Al2 As1 Sb1 (R3m); r²SCAN; unit cell volume (hexagonal axes): 313.5 Å³; number of atoms in the cell: 12
rocksalt MgSe; MS1; unit cell volume (Z = 4): 164.5 Å³; volume per atom: 20.56 Å³
Pd2PbBi (P-6m2); r²SCAN; unit cell volume: 89.12 Å³; number of formula units Z: 1
Cu1 La1 O2 (P3m1); SevenNet-0 (machine-learned potential) (remark: doubtful); unit cell volume: 67.97 Å³; number of atoms in the cell: 4; volume per atom: 16.99 Å³
H6 Mn2 Ni1 (Immm); r²SCAN; unit cell volume: 108.5 Å³; number of formula units Z: 2; volume per atom: 6.030 Å³
Co8 Ge1 (I4/mmm); PET-OMat-S (machine-learned potential); unit cell volume: 200.0 Å³; number of atoms in the cell: 18
Ag2ZnI4 (I-4); PBE; unit cell volume (Z = 2): 524.7 Å³
Nb1 Te1 (Pmmn); r²SCAN+rVV10; unit cell volume: 92.64 Å³; number of atoms in the cell: 4
Ge1 N2 Ti3 (P6₃/mmc); r²SCAN; unit cell volume (12 atoms): 139.2 Å³
Al1 As3 Ga2 (P31m); PET-OMat-S (machine-learned potential); unit cell volume (Z = 2): 284.6 Å³
Au2 Ba1 Ga2 Sn4 Sr1 (Amm2); PET-OMat-S (machine-learned potential); unit cell volume: 531.1 Å³; number of formula units Z: 2
Al10 Gd12 Mg3 O48 Si6 (R3̄); r²SCAN; unit cell volume (hexagonal axes, 237 atoms): 2692 Å³
Pb1 S2 Sn1 (P4/mmm); PBEsol; unit cell volume: 98.72 Å³; number of formula units Z: 1
C3 Ge1 Pb4 (P4̄m2); PET-OMAD-S (machine-learned potential); unit cell volume (8 atoms): 169.5 Å³
Cr3 Li1 O8 (Pnnm); r²SCAN+U+rVV10; unit cell volume: 271.7 Å³; number of formula units Z: 2
NiAs-type AlP (P6₃/mmc); r²SCAN; unit cell volume (4 atoms): 63.95 Å³; volume per atom: 15.99 Å³